- tetragonal Ba5O21Y8Zn4 in I4/m: DFT-r2SCAN formation energy relative to the convex hull 0.0 meV per atom, cohesive energy 6.01 eV per atom, density ρ 6.13 g/cm³
- cubic AsHgKSr in F-43m: DFT-r2SCAN frequency of the lowest Γ-point optical mode (negative values denote imaginary frequencies) 57.88 cm^-1, Tr(κL)/3 at 300 K 0.615 W/(m K), Tr(κL)/3 at 300 K with zero isotopic mass variance 0.616 W/(m K)